| crystal | symmetry | case | functional | remark | electron band mass [m0] |
|---|---|---|---|---|---|
| Y2SSe2 | Immm, No. 71 | - | DFT-PBEsol | - | 0.39 |
| GdPS | Pnma | - | DFT-r2SCAN | - | 0.37 |
| Tl3Np2TiS6 | C2/m | - | DFT-r2SCAN | - | 1.00 |
| GdAuOSe | P4/nmm | - | PBEsol+SOC | doubtful: the gap is so narrow that the bands may be inverted | 0.11 |
| AcBeH5 | R-3c | - | DFT-r2SCAN | - | 1.20 |
| MnAlBr6 | C2/m | - | r²SCAN+U+rVV10 | - | 2.20 |
| HfS2Cl2 | C2/m, No. 12 | - | r²SCAN+rVV10 | - | 1.90 |
| C2H3CuN4S | P21/c | - | r²SCAN+rVV10 | - | 4.20 |
| C10H10N2O7S2Zn2 | C2/c, No. 15 | - | r²SCAN+rVV10 | - | 7.50 |
| MoW2N6 | C222 | - | r²SCAN+D3(BJ) | - | 0.26 |
| K6H5Cl | C2/m, No. 12 | - | DFT-r2SCAN | - | 1.00 |
| AgAuSiSSe2 | P21, No. 4 | - | DFT-PBEsol | doubtful: it relaxed to a cell whose proportions differ from the given one's by over 8% | 1.05 |
| Fr4CdP2 | R-3m, No. 166 | - | DFT-r2SCAN | - | 0.23 |
| AlIn3Si2S2 | C2, No. 5 | - | DFT-r2SCAN | - | 0.12 |
| CdZn5Se4Te2 | P31m, No. 157 | lattice fixed to that of MgZn5Se4Te2 | DFT-r2SCAN | - | 0.13 |
| calcium-ferrite-type CaCo2O4 | - | - | r²SCAN+U | - | 3.70 |
| AgBSeS | Cc | - | DFT-r2SCAN | - | 0.77 |
| K3Y2AcO6 | C2/m, No. 12 | - | DFT-r2SCAN | - | 0.66 |
| BaSbH | P1 | +3% biaxial strain in the (010) plane, other dimensions held | DFT-r2SCAN | doubtful | 0.24 |
| TiS3 | P21/m, No. 11 | - | r²SCAN+rVV10 | - | 0.90 |
| K3Tl3SnO8 | R-3m, No. 166 | - | DFT-r2SCAN | - | 0.36 |
| CsGaBiH | P3m1, No. 156 | - | r²SCAN+rVV10 | - | 0.02 |
| CsAg2PSe4 | I222 | - | r²SCAN+rVV10 | - | 0.84 |
| Ba2YO3F | P4/nmm, No. 129 | - | DFT-PBEsol | - | 0.70 |